Formula  Symmetry  System  Theory  Remark  Result
LaPd2O4  I41/a  nonmagnetic calculation  r2SCAN  -  mean atomic volume 13.0 Å³/atom
Ag2CuTaTe4  P-42m  electron carriers  HSE06+SOC  -  maximum S²σ/τ at 300 K 12 ×10¹⁰ W/(m K² s); maximum S²σ/τ at 600 K 25 ×10¹⁰ W/(m K² s); maximum S²σ/τ at 900 K 32 ×10¹⁰ W/(m K² s)
MnAl2PbO6  R3  -  HSE06  not the ground state  mean atomic volume 10.3 Å³/atom
Cu3Au-type MnNi3  -  temp. 300 K  r2SCAN  -  phonon frequency below which 50% of the heat is carried 162 cm-1; phonon frequency below which 90% of the heat is carried 221 cm-1
Mg3TiIr4  P4/mmm  -  r2SCAN  -  shear modulus 94.6 GPa; Young's modulus (Y) 242 GPa; Poisson's ratio 0.28; mass per unit volume 12.6 g/cm3; B 181 GPa; universal anisotropy index A^U 0.15
Sr6Y2Al4O15  C2  holes in the valence band  HSE06+SOC  The holes are so heavy that they may hop rather than move in bands, which the calculation assumes  Seebeck coefficient at 300 K and a carrier concentration of 1e+18 cm⁻³ 690 μV K⁻¹; Seebeck coefficient at 300 K and a carrier concentration of 1e+19 cm⁻³ 492 μV K⁻¹; Seebeck coefficient at 300 K and a carrier concentration of 1e+20 cm⁻³ 298 μV K⁻¹; Seebeck coefficient at 300 K and a carrier concentration of 1e+21 cm⁻³ 129 μV K⁻¹
Gd7YO12  I212121  -  r2SCAN  -  net spin moment 0.35 μ_B/atom
Sr2Se7O16  P1  -  r2SCAN  -  mass per unit volume 3.79 g/cm3; E_compound − E_competing phases 40 meV/atom; atomization energy per atom 3.90 eV atom⁻¹
Ti3Ta2Nb2Ru7  Pm  neutral vacant Ti site (site 3 of 3), vs. pure elements, 28 atoms/cell  r2SCAN  -  energy of formation 3.23 eV
Zr6RuAl2  P-62m  -  r2SCAN  -  plasma energy 3.51 eV; √⟨v_F²⟩ 2.97 ×10⁵ m/s; product of electrical resistivity ρ and carrier mean free path λ 13.6 ×10⁻¹⁶ Ω m²; ħω_p,min 2.22 eV; ħω_p (max) 5.21 eV; ρλ product along the best axis 7.25 ×10⁻¹⁶ Ω m²
MgPt5  Cmmm  -  r2SCAN  -  mean atomic volume 15.2 Å³/atom
Ba4N2IBr  R-3m  -  HSE06  -  theoretical energy band gap 1.92 eV